{"compound": "SnNi4Ca2Sb3", "space_group": "P-4m2, #115", "method": "r2SCAN meta-GGA", "mean Bader basin volume (Ca) [Å³]": 14.2, "mean Bader basin volume (Ni) [Å³]": 16.4, "mean Bader basin volume (Sn) [Å³]": 22.9, "mean Bader basin volume (Sb) [Å³]": 26.3}
{"compound": "MgCuLiF6", "space_group": "P42nm, #102", "method": "r2SCAN shifted to the HSE06 gap", "refractive index at long wavelengths": 1.59, "electronic permittivity": 2.52, "refractive index at 589 nm": 1.63, "birefringence at long wavelengths": 0.045, "birefringence at 589 nm": 0.049, "Abbe number": 19}
{"compound": "BaGeB2Se6", "space_group": "P1", "method": "r2SCAN meta-GGA", "energy above hull [meV/atom]": 0.0, "cohesive energy [eV/atom]": 4.06, "density [g/cm³]": 5.02}
{"compound": "AlB2P2As", "space_group": "Imm2, #44", "system": "+1% biaxial strain in the (100) plane, other dimensions held", "method": "LDA+SOC", "remark": "doubtful: the gap is so narrow that the bands may be crossed or inverted", "calculated band gap [eV]": 0.12}
{"compound": "NO2", "space_group": "Im-3, #204", "system": "at 1 GPa", "method": "PET-MAD-S 1.6+D3(BJ) (machine-learned potential)", "lowest optical phonon at the zone centre (negative if imaginary) [cm⁻¹]": 67.55}
{"compound": "farringtonite Mg3(PO4)2", "space_group": "P21/c", "method": "r2SCAN meta-GGA", "electronic permittivity": 2.39, "ionic permittivity": 2.85, "refractive index": 1.55, "birefringence": 0.015, "reflectance below the gap": 0.046, "electronic polarisability [Å³ per formula unit]": 12.0, "observed": "refractive index = 1.559 (farringtonite, at 589 nm, greatest principal value, natural mineral)"}
{"compound": "TiCrFe2Ir2Al2", "space_group": "P-4m2", "method": "WC", "remark": "not the ground state", "density of states within about 0.2 eV of the Fermi level [states/eV per atom]": 0.489, "spin polarisation near the Fermi level [%]": 87.73, "largest spin moment on one atom [μB]": 1.937}
{"compound": "ordered W0.5Mo0.5Si2C3", "space_group": "P3m1, #156", "method": "DFT (PBEsol)", "lowest optical phonon at the zone centre (negative if imaginary) [cm⁻¹]": 61.44}